Formula & Space group & Method & Result \\
\hline
trigonal BaSrPbBr₆ & P3̄1c, no. 163 & r²SCAN+rVV10 & energy above hull (E_hull) 79 meV atom⁻¹; cohesive energy (E_coh) 3.73 eV per atom; mass density 4.31 g/cm³; energy of formation including the spin-orbit interaction -1.901 eV per atom \\
monoclinic K₄P₂S₆ & P2₁/c, no. 14 & r²SCAN+rVV10 & energy above hull (E_hull) 0.0 meV atom⁻¹; cohesive energy (E_coh) 3.56 eV per atom; mass density 2.11 g/cm³ \\